First-principles data

ScHf$_2$N$_3$ (P-3m1) by r2SCAN -> unit cell volume 69.03 Å³, number of atoms in the cell 6
PbTiN$_2$ (Ima2) by r2SCAN -> unit cell volume (Z = 4) 255.5 Å³, volume per atom 15.97 Å³
NbNi$_2$Si$_2$ (I4/mmm) by r2SCAN -> unit cell volume 127.6 Å³, number of formula units Z 2, volume per atom 12.76 Å³
K$_3$Cr(O$_2$)$_4$ (I-42m) by r²SCAN+U -> unit cell volume (24 atoms) 338.9 Å³
EuAl4 (I4/mmm) by PBE -> unit cell volume (10 atoms) 211.0 Å³
fcc Ir (Fm-3m) by AM05 -> unit cell volume 55.93 Å³, number of atoms in the cell 4
KSrP (F-43m) by vdW-DF2 -> unit cell volume 424.8 Å³, number of formula units Z 4
YSbS$_4$ (P2/m) by r²SCAN+D3(BJ) -> unit cell volume (Z = 1) 146.2 Å³